Calculated properties

formula & symmetry & system & experiment & theory & remark & result \\
\hline
hexagonal Co (0001) on cubic SrCl2 (111) & - & - & - & r²SCAN+rVV10 & - & shortest interfacial contact distance 2.61 Å; interfacial dipole energy 1.21 eV \\
bismuth aluminum oxide (BiAlO3) & Pmc2_1 & - & - & DD-RSH-CAM with spin-orbit coupling & - & calculated E_g^dir − E_g (DD-RSH-CAM) 0.41 eV \\
zinc scandium selenide (ZnScSe2) & P4/mmm & - & - & HISS & - & calculated bandgap energy 0.00 eV \\
Sr2In4O7N & Pma2 & middle pair & - & HSE06 & doubtful: a label or description may not fit the structure that was computed & calculated widest band gap in the vicinity of the Fermi level 1.552 eV; calculated energy separation between the highest filled and lowest empty states 1.552 eV; defect pairing energy (negative when pairing is favourable) 0.085 eV \\
LiMnP4O12 & P1 & - & - & r²SCAN+U & - & cell volume per atom 13.1 Å³ per atom \\
rhodium fluoride (RhF3) & Cmc2_1 & - & - & r2SCAN & - & Rh-site V_zz -2.44 ×10²¹ V/m²; rhodium electric field gradient (EFG) asymmetry parameter 0.86 \\
hexagonal WS2 (0001) covered by hexagonal MoS2 (0001), fit 2 & - & - & - & r²SCAN+rVV10 with HSE06 band edges & - & ΔE_v (MoS2 relative to WS2) -0.241 eV; ΔE_c (MoS2 relative to WS2) -0.299 eV \\
LiMnUSe4 & Imma & - & - & r²SCAN+rVV10 & - & Li–Se nearest-neighbor distance 2.57 Å; Mn–Se nearest-neighbor distance 2.65 Å; U–Se nearest-neighbor distance 2.73 Å \\
silver mercury gallium bromide (AgHgGaBr4) & I-4 & - & - & r²SCAN+rVV10 & - & cell volume per atom 29.1 Å³ per atom \\
K2SnO2 & P212121 & at 300 K & - & r2SCAN & - & intragranular κ_lat along the a axis (grain size 100 nm) 1.1 W m⁻¹ K⁻¹; lattice thermal conductivity along the b axis within a single 100 nm grain 1.1 W m⁻¹ K⁻¹; lattice thermal conductivity κ_L of an individual 100 nm crystallite along the c axis 0.66 W m⁻¹ K⁻¹ \\
La7Hf & Fm-3m & - & - & r2SCAN & - & cell volume per atom 34.3 Å³ per atom \\
SrLa2Se4 & I-42d & - & - & r²SCAN+rVV10 and r²SCAN & - & frequency of the most intense IR-active phonon 124 1/cm; intensity of the strongest IR band 559 km/mol; total IR intensity 2036 km/mol; highest polar LO phonon frequency 210 1/cm \\
Ho5Au2Bi & I4/mcm & - & - & r2SCAN & - & Ho–Au nearest-neighbor distance 2.98 Å; Ho–Bi nearest-neighbor distance 3.25 Å \\
Al5P4Sb & R3m & S substituting for P (site 1 of 4), 1 in 12 & - & HSE06 & - & calculated widest band gap in the vicinity of the Fermi level 0.508 eV; calculated energy separation between the highest filled and lowest empty states 0.000 eV \\
magnesium palladium antimonide (Mg2Pd3Sb4) & I4/mmm & - & - & r2SCAN & - & magnetization M 0.00 μB/atom \\
lithium cobalt silicide (Li3Co4Si8) & Pm-3m & - & - & PBEsol & - & shear elastic modulus 82 GPa; Young's modulus E 209 GPa \\
barium strontium antimonide (Ba2SrSb2) & P4/mbm & - & - & r²SCAN+rVV10 & - & L* (CIELAB colour) 66; color coordinate a* 0.00; CIE b* -4; C* (CIELAB color) 4 \\
Zn2AuSbO6 & P-1 & - & - & r²SCAN+rVV10 & - & theoretical density 7.69 g/cm3; formation energy ΔE_cp relative to the most competing phases 82 meV atom⁻¹; cohesive energy 3.94 eV atom⁻¹ \\
Ba8AgZn2 & C2/m & - & - & r2SCAN & - & Ba 5d PDOS at E_F (states/eV/Ba atom) 1.11; Ag 4d PDOS at E_F (states/eV/Ag atom) 0.033; Zn 3d PDOS at E_F (states/eV/Zn atom) 0.004 \\
Sn3Si5 & R3m & at 8 GPa & - & MACE-MPA-0 (machine-learned potential) & - & min. optical phonon freq. at Γ (imag. as negative) 43.89 1/cm \\
terbium chromium carbide (Tb2Cr2C3) & C2/m & - & - & r2SCAN & - & ΔE_f -0.35 eV atom⁻¹ \\
TlCrF4 & C2/c & - & - & r²SCAN+U & - & vibrational Helmholtz energy A_vib at 50 K 47 meV atom⁻¹; vibrational Helmholtz energy A_vib at 100 K 43 meV atom⁻¹; vibrational Helmholtz energy A_vib at 200 K 26 meV atom⁻¹; vibrational Helmholtz energy A_vib at 298 K -1 meV atom⁻¹; vibrational Helmholtz energy A_vib at 600 K -121 meV atom⁻¹; vibrational Helmholtz energy A_vib at 1000 K -337 meV atom⁻¹ \\
Ca2ScWO6 & P21/c & - & - & r²SCAN+U & - & average phonon frequency of the Ca atoms 205 1/cm; average phonon frequency of the Sc atoms 295 1/cm; average phonon frequency of the W atoms 187 1/cm; average phonon frequency of the O atoms 412 1/cm \\
Cm ScAl3N4(010) [wurtzite (11-20)] on P63/mmc WS2(0001) & - & - & - & r²SCAN+rVV10 & - & work of separation per unit area 0.42 J m⁻²; shortest interfacial contact distance 2.92 Å; interfacial dipole energy -0.14 eV \\
norsethite BaMg(CO3)2 & R-3c & substitutional chlorine on the oxygen site & - & r²SCAN with HSE06 band edges & further charges may be stable & charge-state transition level (+1/0) referenced to the VBM 3.49 eV; charge-state transition level (+1/0) under the CBM 2.78 eV; charge-state transition level (0/-1) referenced to the VBM 3.50 eV; charge-state transition level (0/-1) under the CBM 2.77 eV \\
lanthanum bismuth oxide (LaBiO4) & C2/c & - & - & r²SCAN+SOC & The undoped crystal's own electrons and holes change the coefficient by 10 μV/K or more up to 10¹⁸ per cm³ at 900 K, and the second set's often at heavier doping and lower temperature too. Those values hang on the gap, and on giving electrons and holes the same relaxation time. r2SCAN usually makes a gap too narrow. HSE06 gives these bands a gap of 2.49 eV & intrinsic thermopower at 900 K -728 uV/K \\
TaSe2 & R-3m & (0001) surface, ending in Se over Ta & - & r²SCAN+rVV10 & - & cleavage energy per unit area 24.0 meV/Å²; isotropic surface stress f (tensile positive) -0.2 N/m \\
cubic ZrOS & - & - & density 4.87 g/cm³ (cubic) & r²SCAN+rVV10 & - & theoretical density 4.98 g/cm3; formation energy ΔE_cp relative to the most competing phases -46 meV atom⁻¹; cohesive energy 6.81 eV atom⁻¹ \\
magnesium tantalum nitride (Mg2TaN3) & C2/m & - & - & r²SCAN shifted to the HSE06 gap & - & calculated absorption onset relative to the band gap 1.08 eV; threshold energy for direct absorption of 10 per micrometer 3.68 eV; α at 589 nm (direct transitions only) 0.00 per μm; η_max of an ideal 0.5 μm thick solar cell (direct transitions only) 2.4 % \\
AgAlGeS4 & I-4 & - & - & HSE06 & - & magnetization M 0.00 μB/atom \\
Pt-Au-Zn compound PtAu6Zn10 & P-31m & - & - & r2SCAN & - & imaginary part of the interband dielectric function at 0.5 eV 144; imaginary part of the interband dielectric function at 0.75 eV 77; imaginary part of the interband dielectric function at 1 eV 44; imaginary part of the interband dielectric function at 1.25 eV 33; imaginary part of the interband dielectric function at 1.5 eV 27; imaginary part of the interband dielectric function at 2 eV 17 \\
Ag-Au-In compound Ag4Au4In3 & Immm & - & - & r2SCAN & - & L* (CIELAB colour) 91; color coordinate a* 3; CIE b* 6; C* (CIELAB color) 7 \\